Calculated properties

wurtzite ZnO (space group P6<sub>3</sub>mc)
functional: MACE-MPA-0 (machine-learned potential)
unit cell volume: 49.66 Å³
number of formula units Z: 2

Cd1 Mg6 Te8 Zn1 (space group P4/mmm)
functional: DFT-r2SCAN
unit cell volume: 420.4 Å³
number of formula units Z: 1

Ag1 Ba1 F6 (space group C2/m)
functional: DFT-PBEsol
conventional cell volume (16 atoms): 236.1 Å³

Co2 Nb1 Si2 Ta1 (space group P-4m2)
functional: DFT-PBEsol
unit cell volume: 86.65 Å³
number of formula units Z: 1

Ge1 Si1 (space group P6<sub>3</sub>/mmc)
functional: PBE+SOC
unit cell volume: 73.94 Å³
number of formula units Z: 2
volume per atom: 18.49 Å³

Cu3 Se4 Ta1 (space group P-43m)
functional: DFT (LDA)
unit-cell volume: 164.4 Å³
number of atoms in the cell: 8

parahilgardite (Ca<sub>2</sub>B<sub>5</sub>O<sub>9</sub>Cl·H<sub>2</sub>O)
functional: DFT-r2SCAN
conventional cell volume (Z = 3): 613.8 Å³
volume per atom: 10.23 Å³

BaCuP (space group P63/mmc)
functional: DFT-r2SCAN
cell volume: 140.0 Å³
number of formula units Z: 2
volume per atom: 23.33 Å³

Hf4 In6 Mg1 Zn1 (space group C2/m)
functional: SevenNet-0 (machine-learned potential)
conventional cell volume: 512.1 Å³
number of atoms in the cell: 24

cubic Zr<sub>3</sub>N<sub>4</sub>
functional: DFT-PBE
cell volume (Z = 4): 314.0 Å³
volume per atom: 11.21 Å³

Hg1 S3 Sn2 (space group I4/mmm)
functional: DFT-PBEsol
cell volume: 268.8 Å³
number of formula units Z: 2
volume per atom: 22.40 Å³

cubic ZrO2 (space group Fm-3m)
functional: DFT (LDA)
unit cell volume: 125.5 Å³
number of atoms in the cell: 12

Mn2NiGaN (space group P4/mmm)
functional: MACE-MPA-0 (machine-learned potential)
cell volume V (Z = 1): 56.33 Å³

Ag2HgSnSTe3 (space group Cc)
functional: PET-OMAD-S (machine-learned potential)
conventional cell volume: 974.3 Å³
number of atoms in the cell: 32

Ga3 In8 Sn4 (space group P-4m2)
functional: DFT-r2SCAN
volume of the conventional unit cell: 382.8 Å³
number of formula units Z: 1

C2 Ca1 (space group P4<sub>2</sub>/mnm)
functional: DFT-HSE06
unit cell volume: 103.9 Å³
number of atoms in the cell: 6

Ba2 O6 Pd1 Sc1 (space group Fm-3m)
functional: DFT-r2SCAN
conventional cell volume (40 atoms): 540.0 Å³
volume per atom: 13.50 Å³

Ge1 In2 La6 Sn1 (space group F222)
functional: DFT-r2SCAN
conventional cell volume: 1249 Å³
number of formula units Z: 4

Au1 Cu2 Ti1 (space group Fm-3m)
functional: vdW-DF-cx
unit-cell volume: 221.6 Å³
number of atoms in the cell: 16

Cu4 Ni4 Pt1 (space group I4/mmm)
functional: EAM (force field)
cell volume (18 atoms): 205.0 Å³

Bi2 F7 Rb1 (space group P-3m1)
functional: DFT-r2SCAN
cell volume: 154.7 Å³
number of formula units Z: 1

CdI2-type HfTe<sub>2</sub>
functional: DFT (LDA)
cell volume V: 82.21 Å³
number of atoms in the cell: 3

C3 N3 Ra3 Rh1 (space group P6<sub>3</sub>/m)
functional: DFT-r2SCAN
unit cell volume (Z = 2): 465.8 Å³

Ag7 Au1 In1 Sn1 (space group Pm)
functional: DFT-r2SCAN
volume of the conventional unit cell (Z = 1): 189.1 Å³